Computed values

PtCo₃ (No. 139); EAM (force field); unit cell volume (8 atoms): 94.94 Å³